First-principles data

Compound & System & Method & Unpaired-spin count for q = +3 & Unpaired-spin count for q = +2 & Unpaired-spin count for q = +1 & Unpaired-spin count for q = 0 & Unpaired-spin count for q = -1 \\
\hline
ilmenite MgSnO$_3$ & N-on-O substitution (N$_\text{O}$) & r2SCAN with HSE06 band edges & 0.00 & 1 & 0.00 & 1 & 0.00 \\